Simulation summary

We ran DFT-r2SCAN on Li<sub>3</sub>AlB<sub>2</sub>O<sub>6</sub> (space group P-1, No. 2) and found that its gap slope with pressure is 87.8 meV/GPa, its computed gap slope with log volume is -5.14 eV, its computed least direct gap slope with log volume is -5.39 eV and its hydrostatic bulk modulus is 58.5 GPa. When TaY<sub>6</sub>O<sub>12</sub> (space group R-3, No. 148) is calculated with DFT-r2SCAN, the gap slope with pressure is 2.5 meV/GPa, the computed gap slope with log volume is -0.41 eV, the computed least direct gap slope with log volume is -0.20 eV, the log moment slope with log volume is 0.15 and the hydrostatic bulk modulus is 163 GPa.